Simulation summary

[HSE06 + spin-orbit coupling] BiSbS3 (space group Pnma): undoped Seebeck coefficient at 900 K = -446 μV K⁻¹